First-principles data

Calculations on MgRhCu (Imma) with r2SCAN yield an electronic DOS at the Fermi energy of 0.69 per eV per atom.
With r2SCAN, we obtain for monoclinic Ba3Mg7In2 (P2/m) an electronic DOS at the Fermi energy of 0.62 per eV per atom.
Calculations on hexagonal PrCo4B (P6/mmm) with r2SCAN yield an electronic DOS at the Fermi energy of 0.52 per eV per atom.
With r2SCAN, we obtain for orthorhombic Ti6Fe5Zn (Immm) an electronic DOS at the Fermi energy of 0.62 per eV per atom.
With r2SCAN, we obtain for orthorhombic NiRhGe2 (Pmc2_1) an electronic DOS at the Fermi energy of 0.36 per eV per atom.
Calculations on cubic ordered Hf0.5Ti0.5Rh (Fm-3m) with r2SCAN yield an electronic DOS at the Fermi energy of 1.14 per eV per atom.
With r2SCAN, we obtain for trigonal Mg2Pd3Cu (P-3m1) an electronic DOS at the Fermi energy of 0.29 per eV per atom.
Calculations on trigonal Ca2Pd6Sn (P-3m1) with r2SCAN yield an electronic DOS at the Fermi energy of 0.32 per eV per atom.